Calculations on hexagonal Ti$_3$Pd$_2$PtIn$_3$ (P$\bar{6}$2m) ([0001] axis strained uniaxially by +3.6%) with PBEsol+DMFT yield a Sommerfeld coefficient γ of 24.939 mJ/(mol K²).
Calculations on tetragonal SrCuGa$_3$ (I4mm) with r²SCAN yield a ΔE$_{hull}$ of 6 meV atom⁻¹, an E$_{coh}$ per atom of 3.27 eV/atom, a DOS at E$_F$ of 0.33 per eV per atom, a Sommerfeld constant without mass enhancement of 3.85 mJ/(mol K²) and a calculated density of 6.12 g/cm³.
Calculations on Li3O2 (C2/m) with PET-MAD, harmonic, at constant volume, on a structure that the potential relaxed and DFT didn't yield a MLIP harmonic C$_V$(298 K) of 86.5 J/(mol K).
With r²SCAN, we obtain for hexagonal Sc$_{12}$Mn$_5$C$_{15}$ (P$\bar{6}$2m) a ΔE$_{hull}$ of 72 meV atom⁻¹, an E$_{coh}$ per atom of 6.05 eV/atom, a DOS at E$_F$ of 0.38 per eV per atom, a Sommerfeld constant without mass enhancement of 28.8 mJ/(mol K²) and a calculated density of 4.04 g/cm³.
With r²SCAN, we obtain for tetragonal Sr$_2$ScO$_4$ (I4/mmm) a ΔE$_{hull}$ of 111 meV atom⁻¹, an E$_{coh}$ per atom of 5.72 eV/atom, a DOS at E$_F$ of 0.59 per eV per atom, a Sommerfeld constant without mass enhancement of 9.66 mJ/(mol K²) and a calculated density of 4.49 g/cm³.
With r²SCAN, we obtain for orthorhombic Au$_2$GeSb (Pmmn) a ΔE$_{hull}$ of 112 meV atom⁻¹, an E$_{coh}$ per atom of 3.24 eV/atom, a DOS at E$_F$ of 0.40 per eV per atom, a Sommerfeld constant without mass enhancement of 3.80 mJ/(mol K²), a calculated density of 11.25 g/cm³ and an energy of formation including the spin-orbit interaction of 0.068 eV/atom.
With r²SCAN, we obtain for monoclinic La$_6$CoIn (C2/m) a ΔE$_{hull}$ of 85 meV atom⁻¹, an E$_{coh}$ per atom of 3.98 eV/atom, a DOS at E$_F$ of 0.98 per eV per atom, a Sommerfeld constant without mass enhancement of 18.48 mJ/(mol K²) and a calculated density of 6.33 g/cm³.
Calculations on WTaCo8Al2 (P3m1) with PBEsol+DMFT yield a Sommerfeld coefficient γ of 67.24 mJ/(mol K²).
With r²SCAN, we obtain for tetragonal Fe$_4$Rh$_5$Cu (P4/mmm) a ΔE$_{hull}$ of 9 meV atom⁻¹, an E$_{coh}$ per atom of 5.19 eV/atom, a DOS at E$_F$ of 0.38 per eV per atom, a Sommerfeld constant without mass enhancement of 8.9 mJ/(mol K²) and a calculated density of 10.03 g/cm³.
With r2SCAN+DMFT at 600 K with a fixed double counting, we obtain for Pd2TiIn (Fm-3m) (double counting: fixed, bands: r2scan, kelvin: 600) a magnetic-ion contribution to the states at the poorer edge of the DMFT gap (0 if there is no gap or a wide band sets it) of 0.00 % and an electronic heat capacity coefficient by DMFT of 9.2 mJ/(mol K²).
With r²SCAN, we obtain for tetragonal VAu$_3$ (P4/nmm) a ΔE$_{hull}$ of 95 meV atom⁻¹, an E$_{coh}$ per atom of 3.77 eV/atom, a DOS at E$_F$ of 0.29 per eV per atom, a Sommerfeld constant without mass enhancement of 2.72 mJ/(mol K²), a calculated density of 15.67 g/cm³ and an energy of formation including the spin-orbit interaction of -0.048 eV/atom.
With PBEsol+DMFT, we obtain for tetragonal V$_5$Se$_4$(110) (I4/m) (6.5 Å thick) a Sommerfeld coefficient γ of 65.475 mJ/(mol K²).